First-principles data

compound	symmetry	method	result
B$_4$Cr$_4$FeMn	P4/m, #83	DFT (PBE)	volume of the unit cell 87.99 Å³; number of atoms in the cell 10; volume per atom 8.799 Å³
LaO$_8$Ta$_2$Y	P2, #3	DFT (PBEsol)	volume of the unit cell (12 atoms) 154.0 Å³
GeSi$_2$Sn	R3m, #160	DFT (PBEsol)	volume of the unit cell (hexagonal axes) 289.0 Å³; number of formula units Z 3
Ag$_2$BaCuO$_8$V$_2$	P$\bar{1}$, #2	DFT (r2SCAN)	volume of the unit cell (28 atoms) 382.5 Å³; volume per atom 13.66 Å³